Computed values

F4 Mo1 Rb1 [P21/c] was studied in r2SCAN+U, where its quadrupole coupling size (Mo) equals 5.70 MHz and its highest NQR line (Mo) equals 1.67 MHz. Within r²SCAN, Cu3 Si1 Ti2 [P63/mmc] is found to have a quadrupole coupling size (Cu) of 9.82 MHz, a highest NQR line (Cu) of 4.93 MHz, a field gradient Vzz (Si) of 0.47 ×10²¹ V/m² and a field gradient's asymmetry (Si) of 0.00. Within r²SCAN, Ca2 Mg1 N1 Sn1 [P4/mmm] is found to have a quadrupole coupling size (Mg) of 27.1 MHz, a highest NQR line (Mg) of 8.13 MHz, a field gradient Vzz (Sn) of 18.7 ×10²¹ V/m², a field gradient's asymmetry (Sn) of 0.00, a field gradient Vzz (N) of 1.34 ×10²¹ V/m² and a field gradient's asymmetry (N) of 0.00. Zr3CoIr2ZnAl2 [Amm2] was studied in r²SCAN, where its quadrupole coupling size (Zn) equals 4.69 MHz, its highest NQR line (Zn) equals 1.34 MHz, its field gradient Vzz (Al) equals 0.77 ×10²¹ V/m², its field gradient's asymmetry (Al) equals 0.23, its quadrupole coupling size (Al) equals 2.72 MHz and its highest NQR line (Al) equals 0.808 MHz. Sr2ZnRuO5 [Cmc21] was studied in r²SCAN, where its quadrupole coupling size (Ru) equals 82.4 MHz and its highest NQR line (Ru) equals 24.7 MHz. Be1 Br1 H1 [Cmc21] was studied in r2SCAN+rVV10, where its quadrupole coupling size (H) equals 0.105 MHz, its highest NQR line (H) equals 0.086 MHz, its field gradient Vzz (Br) equals -23.0 ×10²¹ V/m², its field gradient's asymmetry (Br) equals 0.72, its quadrupole coupling size (Br) equals 172 MHz and its highest NQR line (Br) equals 93.2 MHz. Within r²SCAN, CaZnOSe [Pnma] is found to have a quadrupole coupling size (Zn) of 20.0 MHz, a highest NQR line (Zn) of 5.79 MHz, a field gradient Vzz (O) of 5.66 ×10²¹ V/m², a field gradient's asymmetry (O) of 0.68, a quadrupole coupling size (O) of 3.50 MHz and a highest NQR line (O) of 0.977 MHz. Within r2SCAN+rVV10, La3 Sb5 Ti1 [P63/mcm] is found to have a quadrupole coupling size (Ti) of 21.8 MHz and a highest NQR line (Ti) of 4.68 MHz. Within r²SCAN, Pt1 S1 Sb1 [P213] is found to have a quadrupole coupling size (S) of 3.57 MHz and a highest NQR line (S) of 1.79 MHz. Within r2SCAN+rVV10, Bi1 Cl6 Hg1 Rb1 [P-31c] is found to have a quadrupole coupling size (Bi) of 7.10 MHz, a highest NQR line (Bi) of 1.18 MHz, a field gradient Vzz (Cl) of -9.08 ×10²¹ V/m², a field gradient's asymmetry (Cl) of 0.58, a quadrupole coupling size (Cl) of 17.9 MHz and a highest NQR line (Cl) of 9.45 MHz. Within r2SCAN+U, Sr2GdCu2GaO7 [Ima2] is found to have a quadrupole coupling size (Gd) of 212 MHz, a highest NQR line (Gd) of 107 MHz, a field gradient Vzz (Cu) of -10.3 ×10²¹ V/m², a field gradient's asymmetry (Cu) of 0.05, a quadrupole coupling size (Cu) of 55.0 MHz and a highest NQR line (Cu) of 27.5 MHz. Within r²SCAN, ordered Ba0.5Ca0.5ZnGa [P-3m1] is found to have a quadrupole coupling size (Ca) of 1.25 MHz, a highest NQR line (Ca) of 0.267 MHz, a field gradient Vzz (Zn) of 5.81 ×10²¹ V/m², a field gradient's asymmetry (Zn) of 0.00, a quadrupole coupling size (Zn) of 17.1 MHz and a highest NQR line (Zn) of 5.14 MHz. Au8 Ca1 Pd4 [I4/mmm] was studied in r²SCAN, where its quadrupole coupling size (Pd) equals 70.5 MHz and its highest NQR line (Pd) equals 20.2 MHz. Cu2 F6 Ni1 [C2/c] was studied in r2SCAN+U, where its quadrupole coupling size (Ni) equals 4.48 MHz and its highest NQR line (Ni) equals 2.31 MHz. Within r2SCAN+rVV10, B2 O6 Pb2 Sr1 [P-3] is found to have a quadrupole coupling size (O) of 3.92 MHz and a highest NQR line (O) of 1.05 MHz. wolframite-type magnesium molybdate was studied in r²SCAN, where its quadrupole coupling size (Mo) equals 5.47 MHz and its highest NQR line (Mo) equals 1.45 MHz. CaLa2In2 [P4/mbm] was studied in r²SCAN, where its quadrupole coupling size (La) equals 53.4 MHz, its highest NQR line (La) equals 11.3 MHz, its field gradient Vzz (In) equals -5.28 ×10²¹ V/m², its field gradient's asymmetry (In) equals 0.06, its quadrupole coupling size (In) equals 98.6 MHz and its highest NQR line (In) equals 16.4 MHz. Within r2SCAN+U, trirutile LiV2F6 is found to have a quadrupole coupling size (V) of 5.85 MHz and a highest NQR line (V) of 1.23 MHz. Ca1 Pt1 Ti1 [P4/nmm] was studied in r²SCAN, where its quadrupole coupling size (Ti) equals 12.2 MHz and its highest NQR line (Ti) equals 2.60 MHz. Ge1 N5 Ta1 Y2 [Cmc21] was studied in r²SCAN, where its quadrupole coupling size (Ta) equals 678 MHz and its highest NQR line (Ta) equals 132 MHz. Pd1 Ti4 Zn1 [P4/mmm] was studied in r²SCAN, where its quadrupole coupling size (Zn) equals 4.70 MHz and its highest NQR line (Zn) equals 1.41 MHz. B5 Cu1 Lu1 O10 [Ibam] was studied in r2SCAN+U, where its quadrupole coupling size (Cu) equals 96.9 MHz and its highest NQR line (Cu) equals 48.6 MHz. Within r²SCAN, Cs1 Cu1 F6 K2 [P21/c] is found to have a quadrupole coupling size (K) of 3.12 MHz, a highest NQR line (K) of 1.65 MHz, a field gradient Vzz (Cu) of 0.60 ×10²¹ V/m², a field gradient's asymmetry (Cu) of 0.89, a quadrupole coupling size (Cu) of 3.17 MHz and a highest NQR line (Cu) of 1.78 MHz. Bi2 O6 Zn1 [P42/mnm] was studied in r²SCAN, where its quadrupole coupling size (Zn) equals 5.07 MHz and its highest NQR line (Zn) equals 1.48 MHz. Cu1 In1 Nb1 [I4mm] was studied in r²SCAN, where its quadrupole coupling size (Cu) equals 1.87 MHz, its highest NQR line (Cu) equals 0.937 MHz, its field gradient Vzz (In) equals -6.90 ×10²¹ V/m², its field gradient's asymmetry (In) equals 0.00, its quadrupole coupling size (In) equals 129 MHz and its highest NQR line (In) equals 21.5 MHz. Fe9 Mg2 Zr1 [R-3m] was studied in r²SCAN, where its quadrupole coupling size (Zr) equals 38.3 MHz and its highest NQR line (Zr) equals 11.5 MHz. Al4 Ni2 Ti1 Zn1 [I4/mmm] was studied in r²SCAN, where its quadrupole coupling size (Ni) equals 6.35 MHz, its highest NQR line (Ni) equals 3.17 MHz, its field gradient Vzz (Zn) equals 4.77 ×10²¹ V/m², its field gradient's asymmetry (Zn) equals 0.00, its quadrupole coupling size (Zn) equals 14.1 MHz and its highest NQR line (Zn) equals 4.22 MHz. Within r2SCAN+rVV10, SrPdAgSb2 [I-4m2] is found to have a quadrupole coupling size (Pd) of 14.8 MHz, a highest NQR line (Pd) of 4.45 MHz, a field gradient Vzz (Ag) of -1.49 ×10²¹ V/m², a field gradient's asymmetry (Ag) of 0.00, a field gradient Vzz (Sb) of 22.6 ×10²¹ V/m² and a field gradient's asymmetry (Sb) of 0.03. PbFCl-type EuBrF [P4/nmm] was studied in r²SCAN, where its quadrupole coupling size (Br) equals 20.9 MHz, its highest NQR line (Br) equals 10.5 MHz, its field gradient Vzz (F) equals -0.151 ×10²¹ V/m² and its field gradient's asymmetry (F) equals 0.00. Within r2SCAN+rVV10, Br6 Cs1 In1 Th1 [P-31c] is found to have a quadrupole coupling size (In) of 64.9 MHz, a highest NQR line (In) of 10.8 MHz, a field gradient Vzz (Th) of 3.96 ×10²¹ V/m², a field gradient's asymmetry (Th) of 0.00, a quadrupole coupling size (Th) of 298 MHz and a highest NQR line (Th) of 89.4 MHz. Ge1 Ni2 Pt1 [Cmcm] was studied in r²SCAN, where its quadrupole coupling size (Ge) equals 8.66 MHz and its highest NQR line (Ge) equals 1.43 MHz. Ca1 Ga3 Pd1 [Cmcm] was studied in r²SCAN, where its quadrupole coupling size (Pd) equals 49.1 MHz and its highest NQR line (Pd) equals 14.3 MHz.